[HSE06+SOC] Ga5AuTe8 in #5: σ/τ (no doping, third principal direction, T = 300 K) = 0.00011 ×10¹⁸ per Ω m s, σ/τ (no doping, third principal direction, T = 600 K) = 0.028 ×10¹⁸ per Ω m s, σ/τ (no doping, third principal direction, T = 900 K) = 0.26 ×10¹⁸ per Ω m s
[r2SCAN+rVV10] amorphous 63.9Ta2O5·27.9TiO2·8.2SiO2 (remark: a learned potential made the glass): average Z*(O) = -2.49 e, average Z*(Si) = 4.06 e, average Z*(Ta) = 6.25 e, average Z*(Ti) = 5.14 e
[GGA-PBEsol] TiGaAs in P4/nmm: computed electronic band gap = 0.00 eV
[r2SCAN meta-GGA] AuLi3S2 in #72: electron density-of-states effective mass = 0.66 m_0, N_c at 300 K = 1.4e+19 cm⁻³, E_CB2 − E_CB1 = 0.58 eV, hole effective mass = 0.50 m_0, m_dh* = 0.76 m_0, hole effective density of states (Nv) at 300 K = 1.7e+19 cm⁻³
[r2SCAN+rVV10] AlPoCl in #58: avg. Bader charge (Al) = 1.99 e, avg. Bader charge (Po) = -1.13 e, avg. Bader charge (Cl) = -0.85 e
[r2SCAN with HSE06 band edges] half-Heusler SnCoTa, carbon-on-tin substitution, growth conditions giving the lowest defect formation energy (remark: further charges may be stable): formation energy in the 0 charge state with the Fermi level at the valence band maximum = 5.17 eV, formation energy in the -1 charge state with the Fermi level at the valence band maximum = 6.75 eV, formation energy in the -2 charge state with the Fermi level at the valence band maximum = 8.25 eV
[r2SCAN shifted to the HSE06 gap] OsHgCa2O6 in #146: computed absorption threshold measured from the band-gap energy = 0.11 eV, photon energy at which the direct absorption coefficient reaches 10 μm⁻¹ = 1.44 eV, η_max of an ideal 0.5 μm thick solar cell (direct transitions only) = 28.1 %
[r2SCAN meta-GGA] Al4ZnAg8 in #12: bare plasma frequency ω_pl = 6.92 eV, rms Fermi velocity ⟨v_F²⟩^(1/2) = 10.8 ×10⁵ m/s, electrical resistivity times electron MFP = 11.9 ×10⁻¹⁶ Ω m², lowest free-carrier plasma energy = 6.44 eV, maximum plasma frequency = 7.19 eV, resistivity × MFP along the best axis = 11.2 ×10⁻¹⁶ Ω m²
[r2SCAN meta-GGA] SnCoMnTi in #216: average Ti vibrational frequency ω_av = 182 1/cm, average Mn vibrational frequency ω_av = 181 1/cm, average Co vibrational frequency ω_av = 132 1/cm, average Sn vibrational frequency ω_av = 138 1/cm
[r2SCAN meta-GGA] Ni5RuPt5Cu in Pmmm: magnetization M = 0.68 μB per atom
[r2SCAN meta-GGA] CoNbTi in #63: shear modulus = 74.2 GPa, elastic modulus = 194 GPa, Poisson's ratio σ = 0.30, density ρ = 7.26 g/cm3, hydrostatic bulk modulus = 164 GPa, universal anisotropy factor A_U = 0.37
[r2SCAN meta-GGA] ZrFeSi in Pnma, (101) surface, ending in ZrSi over Zr: outward displacement of the outermost Zr atoms relative to the slab centre = -0.12 angstrom, outward displacement of the outermost Si atoms relative to the slab centre = -0.03 angstrom
[r2SCAN meta-GGA] WTa2Sc3C6 in #12: CIELAB lightness L* = 73, a* (CIELAB colour) = 0.00, yellowness (b*) = 4, C*_ab = 4
[r2SCAN meta-GGA] Pt2TlS3 in #164, for T = 300 K: phonon frequency at 50% of cumulative κ_lat (grain size 100 nm) = 71 1/cm, phonon frequency at 90% of cumulative κ_lat (grain size 100 nm) = 169 1/cm
[r2SCAN+rVV10] AgAsS3 in Pnma: electron effective mass along a = 0.91 m_0, electron effective mass along b = 1.2 m_0, electron mass parallel to the c-axis = 2.2 m_0
[r2SCAN+U] MnCaP2O7(110) in #2, 2 O termination above Mn, from the bulk band edges: CBM depth below vacuum = 2.19 eV
[r2SCAN+rVV10] FeThI in P-3m1: saturation magnetization = 0.15 T, spin polarization of the density of states at the Fermi level = 5 %
[r2SCAN+rVV10] K2AgP in Cmcm: m_e* = 0.39 m_0
[r2SCAN+rVV10] CdLaCsTe3 in #63, for T = 300 K: third-order force as a percentage of the second-order force for classical thermal displacements = 22, percent of heat-carrying phonon scattering due to four-phonon processes = 14, percentage of κ_lat carried by phonon coherences = 9
[r2SCAN meta-GGA] Ti2W2CN in I-4m2: computed electronic band gap = 0.00 eV
[HSE06 hybrid DFT] LiRu2(P2O7)2 in P-1: computed electronic band gap = 0.31 eV
[GGA-PBEsol] tetragonal CdAg2I4 in #121, (100) biaxial strain, ε = +1.2%: computed E_g^dir = 1.633 eV
[r2SCAN meta-GGA] Pb3Ca2O8 in #166: density ρ = 6.91 g/cm3, energy relative to competing phases = 19 meV atom⁻¹, cohesive energy = 4.43 eV per atom
[r2SCAN+U] K4AgCu3F12 in I4/mmm: nearest-neighbour bond length d(Cu–F) = 1.86 angstrom, nearest-neighbour bond length d(Ag–F) = 2.04 angstrom, nearest-neighbour bond length d(K–F) = 2.91 angstrom
[r2SCAN meta-GGA] Co6Ti7 in #166: average Bader volume of Ti = 11.3 Å3, average Bader volume of Co = 15.4 Å3
[r2SCAN+rVV10] SiO2(100) [P41212]/monoclinic TiS3(001) stack: shortest nearest-neighbor distance across the interface = 2.26 angstrom
[r2SCAN meta-GGA] W2InAgO8 in #13: F_vib(50 K) = 67 meV atom⁻¹, F_vib(100 K) = 65 meV atom⁻¹, F_vib(200 K) = 54 meV atom⁻¹, F_vib(298 K) = 35 meV atom⁻¹, F_vib(600 K) = -59 meV atom⁻¹, F_vib(1000 K) = -237 meV atom⁻¹
[r2SCAN with HSE06 band edges] baddeleyite (ZrO2), boron-on-oxygen substitution, 4e site (0.43, 0.17, 0.66) (remark: further charges may be stable): transition level ε(−/3−) measured down from the CBM = 0.64 eV
[MACE-MPA-0 (machine-learned potential)] delafossite CuScO2 in #166: minimum optical phonon frequency ω_min at the Γ point (imaginary modes negative) = 127.7 1/cm
[HSE06+SOC] BiGaNi2Zr2 in #122, hole carriers: thermopower at 300 K for a doping level of 1e+18 cm⁻³ = 615 μV/K, thermopower at 300 K for a doping level of 1e+19 cm⁻³ = 418 μV/K, thermopower at 300 K for a doping level of 1e+20 cm⁻³ = 228 μV/K, thermopower at 300 K for a doping level of 1e+21 cm⁻³ = 70 μV/K
[r2SCAN meta-GGA] Pd2Pt in P-3m1: computed electronic band gap = 0.00 eV
[HSE06 hybrid DFT] CaAl2Ga2O7 in #15, statistically disordered mixed crystal: computed band gap including spin-orbit coupling = 5.06 eV, computed bandgap bowing coefficient b = 0.38 eV